DFT results

In2 Lu3 Y1 Zn2 (P-4m2, No. 115); GGA-PBEsol; average DOS within approximately ±0.4 eV of the Fermi level 0.641 states/eV per atom; G_VRH 35.23 GPa; Hill-averaged Young's modulus 90.64 GPa; frequency of the highest optical mode at Γ in the computed cell 179.2 cm⁻¹; E_mix (ref. Y2ZnIn and Lu2ZnIn, both Fm-3m) 1.325 meV/atom; Poisson's ratio νH in the Hill approximation 0.286
Au1 Co3 N1 (Pm-3m, No. 221), Ga replacing Au (Ga_Au), 1/8 substitution; GGA-PBEsol; average DOS within approximately ±0.4 eV of the Fermi level 1.067 states/eV per atom; spin polarisation near the Fermi level -61.40 %; net spin magnetisation per cell 31.19 μB; largest local spin magnetic moment μ_spin 1.297 μB
As1 Ni1 Sb1 (P21/c, No. 14), in the unit cell of IrSbAs; r²SCAN; average DOS within approximately ±0.4 eV of the Fermi level 0.490 states/eV per atom
Cu6 In1 Sn1 (P4/nmm, No. 129), superlattice with 2/2 periodicity; HSE; average DOS within approximately ±0.4 eV of the Fermi level 0.211 states/eV per atom; G_VRH 32.45 GPa; Hill-averaged Young's modulus 88.48 GPa; Poisson's ratio νH in the Hill approximation 0.363
TiAlNb2C4 (P-1), neutral Al-on-Nb antisite, 32-atom cell; DFT-LDA; average DOS within approximately ±0.4 eV of the Fermi level 0.217 states/eV per atom
Rh3 Sn1 (P63/mmc, No. 194), neutral Sn on the Rh site (Sn_Rh), 24-atom supercell; HSE; average DOS within approximately ±0.4 eV of the Fermi level 0.501 states/eV per atom
Pt3 S4 Se4 Sn1 (P3m1, No. 156); rVV10; average DOS within approximately ±0.4 eV of the Fermi level 0.190 states/eV per atom
GdIr2Si2 (I4/mmm), -2% biaxial strain in the (001) plane; MGGAC; average DOS within approximately ±0.4 eV of the Fermi level 0.295 states/eV per atom; largest local spin magnetic moment μ_spin 6.902 μB
Au4 Ba7 Ca4 Zr1 (Cm, No. 8), pair in the middle configuration; r²SCAN; average DOS within approximately ±0.4 eV of the Fermi level 0.992 states/eV per atom
Mo1 Nb14 Ta1 (P4/mmm, No. 123); HSE; average DOS within approximately ±0.4 eV of the Fermi level 1.123 states/eV per atom
Co2 Pd1 Se4 (P-1, No. 2), P-1 ordered phase; SOGGA; average DOS within approximately ±0.4 eV of the Fermi level 0.708 states/eV per atom
Ag1 Mg1 Sn1 (F-43m, No. 216), neutral Sn on the Ag site (Sn_Ag), 24-atom supercell; DFT-LDA; average DOS within approximately ±0.4 eV of the Fermi level 0.318 states/eV per atom
Nb1 Ru1 Ta2 (Fm-3m, No. 225), neutral Ru vacancy (V_Ru), 32-atom supercell; rev-vdW-DF2; average DOS within approximately ±0.4 eV of the Fermi level 0.790 states/eV per atom
Se3 Te3 Ti1 Zr2 (P3m1, No. 156), P replacing Se (P_Se) (site 3 of 3), 1/12 substitution; SOGGA; average DOS within approximately ±0.4 eV of the Fermi level 0.320 states/eV per atom
Ge1 La4 P1 Te2 (Cmmm, No. 65); optB88-vdW; average DOS within approximately ±0.4 eV of the Fermi level 0.349 states/eV per atom
Al1 Cr3 Fe1 Mg1 O8 (R3m, No. 160), N replacing O (N_O) (next to 3 Cr and 1 Fe), 1/16 substitution; BLYP (remark: not the ground state); average DOS within approximately ±0.4 eV of the Fermi level 0.320 states/eV per atom; spin polarisation near the Fermi level -26.43 %; net spin magnetisation per cell 26.14 μB; largest local spin magnetic moment μ_spin 3.696 μB
C1 La4 Se3 (P2/c, No. 13), neutral Se on the C site (Se_C), 32-atom supercell; r2SCAN+D3(BJ)-ATM; average DOS within approximately ±0.4 eV of the Fermi level 0.415 states/eV per atom
K1 La2 Mn1 O5 (Immm, No. 71), spiral magnetic structure, 120° turn angle; GGA-PBEsol; average DOS within approximately ±0.4 eV of the Fermi level 0.246 states/eV per atom; largest local spin magnetic moment μ_spin 3.069 μB; energy relative to the solution from a ferromagnetic initial guess 92.30 meV per Mn atom
Ca2 Ga3 Pd4 Sb1 (P-4m2, No. 115); r²SCAN; average DOS within approximately ±0.4 eV of the Fermi level 0.428 states/eV per atom
Cu2 Sn2 Te3 (P21/c, No. 14); GGA-PBEsol (remark: doubtful: the average over energy may be far from the value at the Fermi level itself, and can even change the other way); average DOS within approximately ±0.4 eV of the Fermi level 0.285 states/eV per atom
Al1 Co4 Y1 (P-6m2, No. 187), Pt replacing Co (Pt_Co) (6-fold site), 1/24 substitution; r2SCAN+rVV10; average DOS within approximately ±0.4 eV of the Fermi level 0.762 states/eV per atom; spin polarisation near the Fermi level -49.63 %; net spin magnetisation per cell 32.02 μB; largest local spin magnetic moment μ_spin 1.815 μB
Rh2 Si2 Yb1 (I4/mmm, No. 139), Pd replacing Rh (Pd_Rh), 1/10 substitution; SG4; average DOS within approximately ±0.4 eV of the Fermi level 0.371 states/eV per atom
ScTa2Al4 (I4/mmm), Hf substituting for Ta, 1 in 8; r²SCAN; average DOS within approximately ±0.4 eV of the Fermi level 0.461 states/eV per atom
Ni1 S6 Ta2, neutral Ta vacancy (V_Ta) in a sheet, 27-atom supercell; DFT-LDA; average DOS within approximately ±0.4 eV of the Fermi level 0.203 states/eV per atom
Al3 La1 Mn1 (R-3m, No. 166); r2SCAN+rVV10; average DOS within approximately ±0.4 eV of the Fermi level 0.324 states/eV per atom
Cu6 Sc1 Si2 (P4/mmm, No. 123), Lu replacing Sc (Lu_Sc), 1/4 substitution; r²SCAN; average DOS within approximately ±0.4 eV of the Fermi level 0.323 states/eV per atom
Al4 Ca2 Pd1 Pt3 (P-4m2, No. 115), neutral Pd vacancy (V_Pd), 40-atom supercell; HSE; average DOS within approximately ±0.4 eV of the Fermi level 0.361 states/eV per atom
Au1 Mg2 Sn1 (P4/mmm, No. 123), Ag replacing Au (Ag_Au), 1/8 substitution; MS1; average DOS within approximately ±0.4 eV of the Fermi level 0.322 states/eV per atom
Ni1 Pt4 (C2/m, No. 12); PBEsol+SOC; average DOS within approximately ±0.4 eV of the Fermi level 1.437 states/eV per atom; largest local spin magnetic moment μ_spin 0.663 μB; magnitude of the largest atomic orbital magnetic moment 0.054 μB
TiMoGe (Pnma), at 7.5 GPa; DFT-LDA; average DOS within approximately ±0.4 eV of the Fermi level 0.546 states/eV per atom
Se1 Sn1 Te1 (P3m1, No. 156), superlattice with 3/3 periodicity; r2SCAN+D3(BJ); average DOS within approximately ±0.4 eV of the Fermi level 0.243 states/eV per atom
La8Ru3Pt2 (P-1); HISS; average DOS within approximately ±0.4 eV of the Fermi level 0.511 states/eV per atom